Calculated properties

r2SCAN+rVV10 predicts that NaTl4O2I in No. 140 has a cell volume of 828.2 Å³ and a number of atoms in the cell of 32.
LDA predicts that Li2SrSiO4 in No. 121 has a cell volume of 170.6 Å³, a number of formula units Z of 2 and a volume per atom of 10.66 Å³.